Calculated properties

At the DFT-r2SCAN level, SrRhGe3 (space group I4mm) shows a frequency of the highest phonon mode of 245 cm^-1, a centroid of the phonon DOS of 142 cm^-1, a T_D derived from the average phonon frequency of 273 K, a largest gap in the vibrational density of states (VDOS) of 0 cm^-1, a phonon zero-point energy E_ZP of 26.5 meV atom⁻¹ and a specific heat at constant volume at 298 K of 0.292 J/(g K).
At the DFT-r2SCAN level, BaAu2SiS4 (space group I222) shows a net magnetic moment μ of 0.00 Bohr magnetons per atom.
At the DFT-r2SCAN level, Ba2V2O7 (space group C2/m) shows a CBM effective mass of 3.70 m_e.
According to DFT-HSE06, Al5P2BiSb2 (space group R3m) has a calculated minimum direct energy gap of 0.628 eV.
According to r²SCAN+D3, amorphous Ge0.13As0.07Te0.288Se0.512 (remark: a learned potential made the glass) has a form. energy of -0.028 eV/atom.
At the DFT (LDA) level, K2NaBi (space group P6_3/mmc) shows a K_0 of 17 GPa.
According to DFT-r2SCAN, CaY2Zn (space group P4/mmm) has an intraband plasma frequency of 1.39 eV, an RMS Fermi velocity of 2.05 ×10⁵ m/s, a ρ_0 × λ of 66.4 ×10⁻¹⁶ Ω m², a smallest principal plasma frequency of 1.38 eV, a maximum Drude plasma frequency of 1.41 eV and a resistivity–mean free path product along the best axis of 64.7 ×10⁻¹⁶ Ω m².
According to DFT-HSE06, Cu2TiS3 (space group P2_1/m) has a calculated direct gap E_g^dir of 1.27 eV and a calculated band gap including spin-orbit coupling of 1.22 eV.
According to r²SCAN + spin-orbit coupling, holes in SrZrGeO5 (space group C2/c) has a Seebeck coefficient (1e+18 cm⁻³ doping, 300 K) of 701 μV/K, a Seebeck coefficient (1e+19 cm⁻³ doping, 300 K) of 503 μV/K, a Seebeck coefficient (1e+20 cm⁻³ doping, 300 K) of 304 μV/K and a Seebeck coefficient (1e+21 cm⁻³ doping, 300 K) of 99 μV/K.
According to r²SCAN+rVV10, IrF3(10-11) [R-3c] covered by RbBr(100) [Fm-3m] has a separation work of 0.627 J m⁻², a minimum interfacial distance of 2.44 Å and an interface dipole of -4.10 eV.
According to DFT-HSE06, S on O's site next to Sr on Hf's site in monoclinic HfO2 (space group P21/c) (remark: S_O–Sr_Hf(+4) may not be converged; S_O(+8) may not be converged; the host may rearrange around Sr_Hf(+2)) has a binding energy of the complex for Fermi level at the host's own trapped hole's level (energy released on pairing) of 0.51 eV.
According to DFT-r2SCAN, SrPd2Cu3 (space group P6/mmm) has a nearest-neighbour Pd–Cu distance of 2.59 Å and a nearest-neighbour Sr–Pd distance of 3.03 Å.
At the DFT-r2SCAN level, Ti2CuSi4 (space group Cmcm) shows a CIE L* of 77, a CIELAB a* of 0.00, a CIE b* of 2 and a C*_ab of 2.
According to DFT-PBEsol, Rh2AgGa2 (space group P4/mbm) has a K_0 of 177 GPa.
According to r²SCAN+rVV10 with HSE06 band edges, a Cl-site vacancy (V_Cl) in Rb2(C6HO4Cl2)2(C6H2O4Cl2)·6H2O (space group P-1) (site 2i at 0.12 0.62 0.15, in equilibrium with the phases into which the crystal would decompose) (remark: further charges may be stable) has a formation energy ΔE_f with the Fermi level at the center of the bandgap of 0.57 eV.
At the r²SCAN+rVV10 shifted to the HSE06 gap level, ordered CaBr0.5Cl1.5 (space group C2/m) shows a long-wavelength refractive index of 1.70, an ε_inf of 2.90, a refractive index at 589 nm of 1.73, a birefringence Δn at long wavelengths of 0.033, a birefringence (λ = 589 nm) of 0.035 and an Abbe value of 43.